Computed values

Crystal  Symmetry  System  Functional  Remark  Result
bilayer with MoTeS on top of PtTeS  -  -  HSE06 with r²SCAN's spin-orbit shift  -  computed band gap Eg of the bottom layer 1.23 eV; computed band gap Eg of the top layer 1.49 eV
titanium antimonide (TiSb2)  I4/mcm  n-type carriers  r²SCAN with spin–orbit coupling  The undoped crystal's own electrons and holes change the coefficient by 10 μV/K or more up to 10²¹ per cm³ at 300 K, up to 10²¹ at 600 K and up to 10²¹ at 900 K, and the second set's often at heavier doping and lower temperature too. Those values hang on the overlap, and on giving electrons and holes the same relaxation time. HSE06 gives these bands no gap  maximum PF/τ at 300 K 6.5 ×10¹⁰ W/(m K² s); maximum PF/τ at 600 K 20 ×10¹⁰ W/(m K² s); maximum PF/τ at 900 K 23 ×10¹⁰ W/(m K² s)
Mg4Au3Ga intermetallic  R-3m  -  SevenNet-l3i5 (machine-learned potential)  -  cell volume per atom 18 Å3/atom
barium calcium bismuth oxide (Ba2CaBiO6)  R-3  Na incorporated on the Ca sublattice, substitution level 1/4  OFR2  -  D(E) averaged from about 0.4 eV below to about 0.4 eV above EF 0.907 states/eV per atom
RaNb2O6  P21/c  -  r2SCAN  -  root-mean-square displacement of Ra along one axis at 0 K 0.036 Å; root-mean-square displacement of Nb along one axis at 0 K 0.032 Å; root-mean-square displacement of O along one axis at 0 K 0.059 Å
Hf3IrCu2Al3 intermetallic  P-62m  -  r2SCAN  -  optical absorption per unit volume of a small spherical particle in water between 400 and 700 nm 15 μm²/μm³; optical absorption per unit volume of a small spherical particle in water between 700 and 1350 nm 5.8 μm²/μm³
CuGaTeSe  I212121  -  r²SCAN with spin–orbit coupling  The undoped crystal's own electrons and holes change the coefficient by 10 μV/K or more up to 10¹⁸ per cm³ at 600 K and up to 10¹⁹ at 900 K, and the second set's often at heavier doping and lower temperature too. Those values, of which some even have their sign reversed, hang on the gap, and on giving electrons and holes the same relaxation time. r2SCAN usually makes a gap too narrow. HSE06 gives these bands a gap of 1.09 eV  intrinsic a-axis thermopower at 300 K -575 μV K⁻¹; intrinsic a-axis thermopower at 600 K -286 μV K⁻¹; intrinsic a-axis thermopower at 900 K -196 μV K⁻¹; intrinsic b-axis thermopower at 300 K -584 μV K⁻¹; intrinsic b-axis thermopower at 600 K -283 μV K⁻¹; intrinsic b-axis thermopower at 900 K -195 μV K⁻¹
Ti2GeO6  P42/mnm  -  r²SCAN with spin–orbit coupling  -  intrinsic a-axis conductivity per unit relaxation time (σa/τ) at T = 900 K 9.2e-05 ×10¹⁸ per Ω m s; intrinsic c-axis conductivity normalised by the relaxation time τ at 900 K 0.00019 ×10¹⁸ per Ω m s
IrCuGaAl intermetallic  Cmme  -  r2SCAN  -  Ir-5d N(EF) per eV per Ir atom 0.15; Cu-3d N(EF) per eV per Cu atom 0.010; Ga-4s N(EF) per eV per Ga atom 0.006; Ga-4p N(EF) per eV per Ga atom 0.070; Al-3p N(EF) per eV per Al atom 0.039
a-Zr–Ba–O–N (22.7 at.% Zr, 20.2 at.% Ba, 40 at.% O and 17.1 at.% N)  -  -  r²SCAN+rVV10  a learned potential made the glass  mass per unit volume 5.343 g cm⁻³; tensile modulus 69.891 GPa; average cation coordination number 5.822; bond length (mean) 2.456 Å; formation energy relative to the pure elements -2.774 eV/atom
Pd2Ge/Cd2SeTe(001) contact  -  -  r²SCAN with HSE06 band edges  this method failed a lab check: a barrier's change between two contacts on one III–V crystal; this method failed a lab check: a barrier's change between two nitrides or other such compounds on Si or Ge  electron injection barrier 0.103 eV; hole injection barrier 0.993 eV
fcc Pd(111) contact to hexagonal AlN(11-20)  -  -  r²SCAN+rVV10 with HSE06 band edges  this method failed a lab check: a barrier's change between two metals on one substrate  electron injection barrier 3.41 eV; hole injection barrier 2.24 eV